Calculated properties

## YCuMnTe₃ (space group Cmcm)
r2SCAN+rVV10 results
mean combined spin moment of each Mn atom and the polarization it induces: 5 μB

## Sc₂CrC₃ (space group Pbam)
r2SCAN meta-GGA results
mean combined spin moment of each Cr atom and the polarization it induces: 1.1 μB